Q: What does GGA-PBEsol give for NbPd (P4/nmm)?
A: The cell volume (Z = 2) is 64.69 Å³.

Q: What does GGA-PBEsol give for VIr4Co3 (I4/mmm)?
A: The cell volume is 198.7 Å³, the number of atoms in the cell is 16 and the volume per atom is 12.42 Å³.

Task: estimate the GGA-PBEsol result for Cd3NiAu2 (P4/mmm).
Answer: cell volume 101.9 Å³ and number of formula units Z 1

Q: What does GGA-PBEsol give for Ca3BeN2O (P4/mmm)?
A: The cell volume (7 atoms) is 97.66 Å³.

Task: estimate the PET-OMat-S (machine-learned potential) result for Sn3Ge2Si (I-4m2).
Answer: cell volume (Z = 2) 352.0 Å³

Q: What does LDA give for Ag (Cmcm)?
A: The cell volume is 67.29 Å³, the number of atoms in the cell is 4 and the volume per atom is 16.82 Å³.

Q: What does r2SCAN+SOC give for TaVW2 (P2/m)?
A: The cell volume is 62.89 Å³, the number of formula units Z is 1 and the volume per atom is 15.72 Å³.

Q: What does PET-OMat-S (machine-learned potential) give for LuNiC2 (Amm2)?
A: The cell volume (Z = 2) is 92.16 Å³.

Q: What does r2SCAN+rVV10 give for beta-BiI (C2/m)?
A: The cell volume is 641.9 Å³ and the number of formula units Z is 8.

Task: estimate the HSE result for Mo10B4AsP (I422).
Answer: cell volume 396.4 Å³, number of atoms in the cell 32 and volume per atom 12.39 Å³

Q: What does PBEsol+D3(BJ) give for Ga5AlP6 (C222)?
A: The cell volume is 482.7 Å³, the number of atoms in the cell is 24 and the volume per atom is 20.11 Å³.

Q: What does r2SCAN+rVV10 give for K2PmDyS4 (P2/m)?
A: The cell volume (Z = 1) is 209.6 Å³.

Task: estimate the GGA-PBE result for CaLa2MgAl2 (Cmmm).
Answer: cell volume (12 atoms) 338.0 Å³

Task: estimate the r2SCAN+U+rVV10 result for Fe9Si12B3O40NH8 (P1).
Answer: cell volume (Z = 1) 1015 Å³ and volume per atom 13.91 Å³

Task: estimate the HSE result for Ta5Rh (Cmmm).
Answer: cell volume 205.9 Å³ and number of formula units Z 2

Task: estimate the MS-B86bl result for Pd7BiAs2 (Fmmm).
Answer: cell volume 673.0 Å³ and number of atoms in the cell 40

Q: What does r²SCAN give for ZrSCl (I-4m2)?
A: The cell volume is 577.4 Å³ and the number of formula units Z is 8.

Q: What does r²SCAN give for LiNbOsPb (F-43m)?
A: The cell volume is 264.2 Å³ and the number of atoms in the cell is 16.

Q: What does r2SCAN+U+rVV10 give for MgMoF6 (R-3)?
A: The cell volume (hexagonal axes) is 301.7 Å³ and the number of atoms in the cell is 24.

Q: What does r2SCAN+U give for Ca2FeAlO5 (Ima2)?
A: The cell volume (36 atoms) is 418.7 Å³.

Q: What does r²SCAN give for LiGa2TaN4 (Pc)?
A: The cell volume (Z = 2) is 192.2 Å³.

Q: What does r2SCAN+rVV10 give for CsHgPo (Immm)?
A: The cell volume (12 atoms) is 503.0 Å³ and the volume per atom is 41.92 Å³.

Task: estimate the LDA result for NaPtO6I (P312).
Answer: cell volume (Z = 1) 112.9 Å³ and volume per atom 12.54 Å³

Q: What does GGA-PBEsol give for rutile-type PdF2 (P42/mnm)?
A: The cell volume is 80.13 Å³, the number of atoms in the cell is 6 and the volume per atom is 13.35 Å³.

Q: What does RPBE give for Ta2VN3 (P-6m2)?
A: The cell volume (Z = 1) is 62.50 Å³.

Task: estimate the GGA-PBEsol result for Y2NiPdAs2 (Pmc21).
Answer: cell volume 222.5 Å³ and number of atoms in the cell 12

Q: What does r²SCAN give for LaFeC2 (Amm2)?
A: The cell volume (8 atoms) is 114.1 Å³.

Q: What does HSE give for BaPtIn5 (P4/mmm)?
A: The cell volume (Z = 1) is 184.1 Å³.

Q: What does optPBE-vdW give for Cs2CaCd2S4 (C2/m)?
A: The cell volume (Z = 2) is 536.2 Å³.

Q: What does r²SCAN give for rock salt ZrN (Fm-3m)?
A: The cell volume (8 atoms) is 96.56 Å³ and the volume per atom is 12.07 Å³.

Q: What does r²SCAN give for LaAgCu4 (F-43m)?
A: The cell volume (24 atoms) is 382.0 Å³.

Task: estimate the r²SCAN result for Ca3Ag3P (Cmcm).
Answer: cell volume 686.3 Å³, number of atoms in the cell 28 and volume per atom 24.51 Å³